Calculated properties

Q: What does MACE-MPA-0+D3(BJ) (machine-learned potential) give for ZnGe<sub>2</sub>O<sub>5</sub> (P-1)?
A: The enthalpy of formation is -1.78 eV/atom.

Task: estimate the r2SCAN result for CaMgF4 (C2/c).
Answer: shear modulus G 43.2 GPa, Young modulus 111 GPa, Poisson's ratio ν 0.28, theoretical density 3.18 g/cm^3, hydrostatic bulk modulus 84.3 GPa and elastic anisotropy index Aᵁ 0.16

Q: What does r2SCAN give for Y3Zn2In2 (C2/m)?
A: The absolute value of the nuclear quadrupole coupling constant of indium is 210 MHz and the highest zero-field quadrupole resonance frequency of the In nuclei is 35.0 MHz.

Q: What does r2SCAN give for a-W-Ta-Cu (24 at.% Ta and 12 at.% Cu, balance W) (remark: a learned potential made the glass)?
A: The Kubo–Greenwood ρ<sub>dc</sub> at 300 K is 148 μΩ cm.

Task: estimate the HSE06+SOC result for hole carriers in SrBa<sub>2</sub>O<sub>3</sub> (P-3m1).
Answer: maximum PF/τ at 300 K 28 ×10¹⁰ W/(m K² s), maximum PF/τ at 600 K 48 ×10¹⁰ W/(m K² s) and maximum PF/τ at 900 K 58 ×10¹⁰ W/(m K² s)

Task: estimate the HSE06+SOC result for hole carriers in Sc<sub>4</sub>Ba<sub>3</sub>O<sub>9</sub> (R-3m).
Answer: thermopower S with 1e+18 carriers/cm³ at 300 K 534 μV K⁻¹, thermopower S with 1e+19 carriers/cm³ at 300 K 337 μV K⁻¹, thermopower S with 1e+20 carriers/cm³ at 300 K 156 μV K⁻¹ and thermopower S with 1e+21 carriers/cm³ at 300 K 79 μV K⁻¹

Task: estimate the r2SCAN result for Ga<sub>2</sub>Cu<sub>2</sub>Ba (C2/c).
Answer: occupation n_5p per Ba atom 6.0, mean energy of the filled barium 5p states measured from the Fermi level -13.90 eV, occupation n_3d per Cu atom 9.7, mean energy of the filled copper 3d states measured from the Fermi level -3.29 eV, occupation n_4s per Ga atom 1.3 and mean energy of the filled gallium 4s states measured from the Fermi level -6.45 eV

Q: What does HSE06+SOC give for electrons in Ba2YNbO6 (I4/m)?
A: The maximum PF/τ at 300 K is 33 ×10¹⁰ W/(m K² s), the maximum PF/τ at 600 K is 70 ×10¹⁰ W/(m K² s) and the maximum PF/τ at 900 K is 100 ×10¹⁰ W/(m K² s).

Task: estimate the r2SCAN result for WN on a GaP(001) substrate.
Answer: interfacial energy -0.86 J/m^2

Task: estimate the r2SCAN result for Al<sub>5</sub>GaSr<sub>3</sub>Ba<sub>2</sub> (P-6m2).
Answer: occupation n_3p per Al atom 2.6 and mean energy of the filled aluminum 3p states measured from the Fermi level -2.32 eV

Q: What does r2SCAN give for CuCaP<sub>4</sub>O<sub>12</sub> (C2/c)?
A: The magnetic moment is 0.00 μB per atom.

Q: What does r2SCAN give for La4Ir2Sn (Cmcm)?
A: The enthalpy of formation is -0.79 eV/atom.

Q: What does r2SCAN give for TaCa<sub>4</sub>N<sub>4</sub> (P-1)?
A: The elastic constant C<sub>45</sub> is 21.3 GPa, the elastic constant C<sub>46</sub> is 4.9 GPa and the elastic constant C<sub>56</sub> is -5.6 GPa.

Task: estimate the r2SCAN+rVV10 result for D022 niobium trialuminide.
Answer: plasma energy along the a direction 1.55 eV, Drude plasma frequency for E ∥ b 1.55 eV, plasma frequency along the c axis 1.77 eV and largest principal plasma frequency 1.77 eV

Task: estimate the r2SCAN+U result for MoV<sub>2</sub>F<sub>8</sub> (C2/m).
Answer: volume 12.8 Å³/atom

Task: estimate the r2SCAN result for RuLi<sub>3</sub>O<sub>4</sub> (P2/c).
Answer: elastic constant C<sub>46</sub> -18.5 GPa

Q: What does r2SCAN give for Ca4NF5 (Immm) (at 600 K)?
A: The cutoff frequency for 50% of the phonon heat transport is 96 cm⁻¹ and the cutoff frequency for 90% of the phonon heat transport is 302 cm⁻¹.

Q: What does r2SCAN+rVV10 give for Ba2InTeSe5 (Cmc21)?
A: The DOS at the Fermi level is 0.067 per eV per atom.

Task: estimate the r2SCAN+rVV10 result for C<sub>30</sub>H<sub>18</sub>N<sub>4</sub>O<sub>6</sub> (P1).
Answer: energy above the ground-state hull 361 meV per atom, E<sub>coh</sub> 5.38 eV/atom and theoretical density 1.52 g/cm^3

Q: What does PBEsol give for a neutral Li vacancy (site 1 of 2) in Li2CaThTe4 (P2/m) (32-atom cell, from the pure elements)?
A: The defect formation enthalpy ΔH<sub>f</sub> is 2.48 eV.

Task: estimate the r2SCAN with HSE06 band edges result for S vacancy in BaAgScS3 (Pnma) (site 4c at 0.11 0.25 0.86) (remark: further charges may be stable).
Answer: transition level ε(+2/0) measured from the VBM 0.46 eV and transition level ε(+2/0) measured down from the CBM 1.43 eV

Q: What does r2SCAN give for the 119Sn Mössbauer spectrum of Sr2IrSnN (P4/mmm)?
A: The tin isomer shift referenced to SnO<sub>2</sub> or CaSnO<sub>3</sub> is 2.31 mm/s, the ΔE<sub>Q</sub>(Sn) is -0.99 mm/s, the V<sub>zz</sub>(Sn) is 12.0 ×10²¹ V/m² and the electric field gradient asymmetry η at the tin nucleus is 0.00.

Task: estimate the r2SCAN result for Pd<sub>8</sub>Ni<sub>2</sub>Mn (C2/m).
Answer: first-neighbor distance r(Ni–Pd) 2.60 Å and first-neighbor distance r(Mn–Pd) 2.68 Å

Q: What does HSEsol give for AlLuSr<sub>2</sub>Li<sub>4</sub>SiN<sub>6</sub> (Cm)?
A: The calculated min. direct gap is 3.82 eV, the calculated electronic band gap E<sub>g</sub> with SOC included is 3.50 eV, the theoretical density is 4.68 g/cm^3 and the ΔE vs. competing phases is 71 meV per atom.

Q: What does r2SCAN+rVV10 give for the (116) surface of B<sub>10</sub>F<sub>12</sub> (I4<sub>1</sub>/a)?
A: The surface energy γ is 0.17 J/m^2.

Task: estimate the r2SCAN with HSE06 band edges result for the point defect V<sub>Pt</sub> in PtFeTi<sub>2</sub>Sb<sub>2</sub> (I-42d) (remark: further charges may be stable).
Answer: N<sub>unpaired</sub> (q = 0) 0.00 and N<sub>unpaired</sub> (q = -2) 2

Task: estimate the r2SCAN result for GaPt<sub>2</sub>Sc<sub>4</sub> (R-3m).
Answer: occupation n_3d per Sc atom 1.8, mean energy of the filled scandium 3d states measured from the Fermi level -2.29 eV, occupation n_5d per Pt atom 8.9, mean energy of the filled platinum 5d states measured from the Fermi level -4.05 eV, occupation n_4s per Ga atom 1.3 and mean energy of the filled gallium 4s states measured from the Fermi level -6.59 eV

Q: What does HSE06 give for the point defect N<sub>O</sub> in lithium calcium germanate (Li<sub>2</sub>CaGeO<sub>4</sub>) (I-42m)?
A: The transition level ε(+1/0) measured from the VBM is 1.43 eV, the donor ionization energy (+1/0) is 4.75 eV, the acceptor ionization energy (0/-1) is 2.79 eV and the transition level ε(0/-1) measured down from the CBM is 3.38 eV.

Q: What does MEAM (force field) give for Si3C (P-3m1) (+3% uniaxial strain along [11-20]) (remark: without LO-TO splitting)?
A: The highest Γ-point phonon frequency is 805 cm⁻¹.

Q: What does r2SCAN give for MnTi<sub>2</sub> (Cmcm) (remark: The state that began with all its spins parallel has moments of quite other sizes, and lies 60 meV per spin above this order in r2SCAN, which is far more than in the model. So its spins don't follow the model, and none of these values can be relied on)?
A: The T<sub>MF</sub> is 265 K and the Curie-Weiss temperature θ<sub>CW</sub> is 227 K.

Task: estimate the r2SCAN result for ordered PtSn<sub>0.5</sub>Si<sub>0.5</sub> (Pmmn).
Answer: density of states at the Fermi level with spin-orbit coupling 0.32 per eV per atom

Q: What does r2SCAN give for V5SiC2 (I4/mcm)?
A: The elastic constant C<sub>11</sub> is 506 GPa, the elastic constant C<sub>12</sub> is 153 GPa, the elastic constant C<sub>13</sub> is 124 GPa, the elastic constant C<sub>33</sub> is 485 GPa, the elastic constant C<sub>44</sub> is 194 GPa and the elastic constant C<sub>66</sub> is 169 GPa.